| formula | symmetry | case | functional | remark | result |
|---|---|---|---|---|---|
| L12 Mn3Sb | Pm-3m | - | GGA-PBEsol | - | intrinsic resistivity at 300 K 33 μΩ·cm |
| In2Sn7 | P-31m | +0.5% biaxial strain in the (0001) plane | r²SCAN | - | mean atomic volume 27 Å^3/atom |
| orthorhombic SrCuO2 | - | under biaxial strain of -2% in the (010) plane | r²SCAN | - | mean atomic volume 14 Å^3/atom |
| ordered Y3IrTe1.5Se0.5 | C2/m, #12 | - | r²SCAN+rVV10 | - | interband imaginary permittivity ε″ at 3 eV 12; interband imaginary permittivity ε″ at 5 eV 11 |
| Co2AuSn4 | R-3m, #166 | - | OFR2 | - | N(E) within ~0.2 eV of E_F 0.516 states/eV per atom |
| Cs2RhCl2Br4 | I4/mmm, #139 | - | PBEsol+DMFT | - | largest persistent d-electron local moment in the paramagnet 0.617 Bohr magnetons; max. instantaneous d moment 1.360 Bohr magnetons |
| Mn | P63/mmc | (0001) surface, 5.9 Å film | vdW-DF3-opt1 | - | surface energy γ 3.2 J/m² |
| Ge(111) contacted by LaS | - | - | r²SCAN with HSE06 band edges | this method failed its lab check | n-SBH 0.32 eV; p-SBH 0.33 eV |
| LaPdZn | Pnma | - | r²SCAN | - | formation energy per atom -0.7 eV atom⁻¹ |
| K4Zn4As2BiSb | I4mm, #107 | - | r²SCAN | - | mean atomic volume 27 Å^3/atom |
| BiFe2Si2O9 | P1, #1 | - | r²SCAN+U+rVV10 | - | 6s-projected electron count per Bi site in the occupied bands 1.7; DOS-weighted average of E − E_VBM over occupied Bi 6s states -8.20 eV; 6p-projected electron count per Bi site in the occupied bands 1.3; DOS-weighted average of E − E_VBM over occupied Bi 6p states -3.36 eV; 3d-projected electron count per Fe site in the occupied bands 5.6; DOS-weighted average of E − E_VBM over occupied Fe 3d states -5.55 eV |
| NbSi2 | Cmcm | - | LDA+SOC | - | N(E) within ~0.2 eV of E_F 0.430 states/eV per atom |
| SrLa3Te4 | Cmmm, #65 | (110) facet, half a layer of SrLa termination above 2 Te | r²SCAN+rVV10 | - | azimuthally averaged tensile surface stress 0.2 N/m |
| YIr2Ge2 | I4/mmm, #139 | - | r²SCAN | - | σ_abs/V for a small spherical nanoparticle in water at λ = 400–700 nm 16 μm²/μm³; σ_abs/V for a small spherical nanoparticle in water at λ = 700–1350 nm 5.3 μm²/μm³ |
| Eu2Sn2O7 | Fd-3m | - | r²SCAN | - | computed E_g (direct) 0.45 eV; computed band gap including spin-orbit coupling 0.41 eV |
| LaRhSb2 | C2/m | neutral Sb interstitial, 32-atom cell | r²SCAN+SOC | - | N(E) within ~0.4 eV of E_F 0.517 states/eV per atom |
| wurtzite zinc monoxide | P63mc, #186 | Al_Zn–Mg_Zn center | HSE | - | binding energy E_b (Fermi level at the valence band maximum, energy cost of separating the pair) 0.00 eV; binding energy E_b (Fermi level in the middle of the gap, energy cost of separating the pair) 0.00 eV; binding energy E_b (Fermi level at the conduction band minimum, energy cost of separating the pair) 0.00 eV; binding energy E_b (neutral pair from neutral constituents, energy cost of separating the pair) 0.00 eV |
| ordered Hg0.75Cd0.25S | I-42m, #121 | - | r²SCAN+rVV10 | - | shear elastic modulus 14 GPa; Young's modulus 38 GPa |
| AgPu2O8 | C2/m, #12 | - | r²SCAN | - | ΔE_hull 169 meV/atom; E_coh 4.74 eV atom⁻¹; calculated density 7.45 g/cm³; formation energy E_f calculated with spin–orbit coupling (SOC) -1.900 eV atom⁻¹ |
| Cd3CaO4 | Cmmm, #65 | - | GGA-PBEsol | - | mean atomic volume 13 Å^3/atom |
| Rb2AgCl3 | Pnma, #62 | - | r²SCAN+rVV10 | - | ΔE_hull 0.0 meV/atom; E_coh 3.22 eV atom⁻¹; calculated density 3.60 g/cm³ |
| ZnIn2SnO6 | R3, #146 | - | r²SCAN+rVV10, averaged at 300 K | - | average hole effective mass 4.40 m_e |
| TiP-type HfAs | P63/mmc | - | PBEsol+SOC | - | plasma frequency along the a axis 2.8 eV; ω_p (E ∥ c) 2.0 eV |
| BaGa4O7 | C2/c | - | r²SCAN | - | ΔE_hull 23 meV/atom; E_coh 5.07 eV atom⁻¹; calculated density 4.87 g/cm³ |